DFT results

Task: estimate the PBEsol, quasi-harmonic to first order, at constant pressure result for AlCuYb (space group P-62m).
Answer: heat capacity at constant pressure at 300 K by PBEsol 75.3 J/(mol K)

As measured, Pd3La (Pm-3m) has a Sommerfeld coefficient of 1.674 mJ/(mol K²) (AuCu3 type, fit including spin-fluctuation T^2 ln T term, low-temperature heat capacity).
Task: estimate the PBEsol with the coupling to phonons result for L12 Pd3La.
Answer: Sommerfeld coefficient γ 2.46 mJ/(mol K²)

In the lab, CdGeAs2 (I-42d) shows a heat capacity of 96 J/(mol K) and a standard entropy of 153 J/(mol K) (298 K, integrated from measured Cp, low-temperature calorimetry).
Task: estimate the DFT-PBEsol result for chalcopyrite CdGeAs2 (space group I-42d).
Answer: lowest optical phonon at the zone centre (negative if imaginary) 42.46 cm⁻¹, mean linear thermal expansion coefficient at 300 K 5.337 10⁻⁶/K, mean Grüneisen parameter at 300 K 0.622, heat capacity at constant pressure at 300 K 94.56 J/(mol K) and entropy at 298.15 K 150.40 J/(mol K)

Q: What does PET-OMat, harmonic (on a structure that the potential relaxed and DFT didn't) give for Mo2MnO7 (space group R-3)?
A: The ratio of the lowest phonon gap's upper edge to its lower (1 if there is no gap) by a learned potential is 1.04, the zero-point energy by a learned potential is 64.4 meV per atom, the vibrational entropy at 298 K by a learned potential is 254 J/(mol K) and the harmonic heat capacity at 298 K by a learned potential is 192 J/(mol K).